compound; space group; system; method; remark; result
ordered Ga0.25Al1.75O3; R-3; magnesium dopant on a gallium site (MgGa); DD-RSH-CAM; further charges may be stable; "ZPL of the conduction-band-to-defect transition (initial charge state 0) 7.25 eV; Franck–Condon shift for electron capture at charge 0 1.73 eV; avg. phonon energy (e⁻ capture at q = 0) 74 meV; lower bound on the Huang–Rhys factor S for electron capture in charge state 0 23.4; classical activation energy for non-radiative electron capture by a centre of charge 0 4.39 eV; luminescence peak if a centre of charge 0 captures an electron radiatively 5.52 eV"
ordered CaGa0.5Al1.5; Pmm2; -; DFT-r2SCAN; -; "elastic tensor component C11 32.5 GPa; elastic tensor component C12 32.5 GPa; elastic tensor component C13 31.5 GPa; elastic tensor component C22 139 GPa; elastic tensor component C23 28.1 GPa; elastic tensor component C33 142 GPa"